Simulation summary

Within RPBE, the (100) rock-salt manganese mononitride surface is found to have a ΔE_O (RPBE) of 1.75 eV.

Tb2PS in R-3m was studied in DFT-r2SCAN, where its ΔH_f equals -2.16 eV atom⁻¹.

Li2C2N8·2H2O in P-1 was studied in r2SCAN+rVV10, where its layer exfoliation energy equals 43.2 meV/Å^2, its exfoliation energy per atom equals 58 meV atom⁻¹, its monolayer ionization energy equals 5.94 eV and its single-layer electron affinity equals 1.35 eV.

HfAuAl in Amm2 was studied in DFT-r2SCAN, where its D_calc equals 12.38 g/cc and its average distance from Hf to its 14 nearest neighbors equals 3.035 Å.

Within DFT-HSE06, Na3CeY2O6 in C2/m is found to have a computed E_g^dir of 3.07 eV.

InCu2Sn4 in R-3m (+1% (11-20) biaxial strain) was studied in optB86b-vdW, where its N(E) within ~0.2 eV of E_F equals 0.405 states/eV per atom.

TmCuSi in P63/mmc was studied in DFT-r2SCAN, where its rms displacement of Tm along c at 298 K equals 0.075 Å, its rms displacement of Tm perpendicular to c at 298 K equals 0.079 Å, its rms displacement of Cu along c at 298 K equals 0.128 Å, its rms displacement of Cu perpendicular to c at 298 K equals 0.072 Å, its rms displacement of Si along c at 298 K equals 0.098 Å and its rms displacement of Si perpendicular to c at 298 K equals 0.068 Å.

Within r2SCAN + spin-orbit coupling, holes in Nb2Se9 in P-1 (remark: The undoped crystal's own electrons and holes change the coefficient by 10 μV/K or more up to 10¹⁸ per cm³ at 600 K and up to 10¹⁹ at 900 K, and the second set's often at heavier doping and lower temperature too. Those values, of which some even have their sign reversed, hang on the gap, and on giving electrons and holes the same relaxation time. r2SCAN usually makes a gap too narrow. HSE06 gives these bands a gap of 1.48 eV) is found to have a S at carrier concentration 1e+18 cm⁻³ and T = 600 K of 692 uV/K, a S at carrier concentration 1e+19 cm⁻³ and T = 600 K of 546 uV/K, a S at carrier concentration 1e+20 cm⁻³ and T = 600 K of 348 uV/K and a S at carrier concentration 1e+21 cm⁻³ and T = 600 K of 152 uV/K.

Within r2SCAN + spin-orbit coupling, K2SiS4 in C2/m is found to have a valence-band spin splitting Δ_v of 0.00 meV, a coefficient α of the SOC-induced valence-band spin splitting of 0.00 eV Å, a conduction-electron spin splitting of 0.00 meV and a SOC-induced spin-splitting parameter α (conduction band) of 0.00 eV Å.

Within DFT-r2SCAN, CaCoBN in P4/nmm is found to have a plasma frequency of 2.46 eV, a Fermi-surface rms average of v_F of 2.89 ×10⁵ m/s, an electrical resistivity times electron MFP of 25.1 ×10⁻¹⁶ Ω m², a minimum plasma energy ħω_p of 0.36 eV, a largest intraband plasma frequency of 3.00 eV and a ρλ along the most favorable axis of 16.9 ×10⁻¹⁶ Ω m².

Within DFT-r2SCAN, the (100) surface of Ca6BiO8 in Fm-3m (remark: on the Ca4O3 side of (100), nearest to Ca and O) is found to have a dissociation barrier of adsorbed H2 (r2SCAN) of 0.39 eV, an E_a(H2(g) dissociative adsorption, r2SCAN) of 0.311 eV and a r2SCAN TS energy for H2 dissociation relative to the gas-phase molecule and clean surface of 0.31 eV.

Within DFT (LDA), MnFe2Al3 in Cmmm (at 4 GPa) is found to have a N(E) within ~0.2 eV of E_F of 1.005 states/eV per atom, a near-E_F spin polarization of -57.23 % and a maximum atom-resolved spin moment of 1.962 μB.

Within DFT-PBEsol, BaLaZn2Si2 in P-3m1 (+2% (0001) biaxial strain, out-of-plane dimension fixed) is found to have a frequency of the lowest Γ-point optical mode (negative values denote imaginary frequencies) of 68.53 cm⁻¹.

NiGa on InAlP2(110) was studied in r2SCAN with HSE06 band edges (remark: this method failed a lab check: a barrier's change between two contacts on one III–V crystal; this method failed a lab check: a barrier's change between two nitrides or other such compounds on Si or Ge), where its φ_Bn equals 1.01 eV and its φ_Bp equals 1.23 eV.

Fe3Al2Si3 (001) covered by Ir2P (111) was studied in r2SCAN+rVV10 (remark: this method failed a lab check: work of separation), where its work of separation equals 3.87 J/m².

Within r2SCAN+U, Mg5NiO6 in C2/m is found to have a net magnetization of 0.00 μ_B/atom.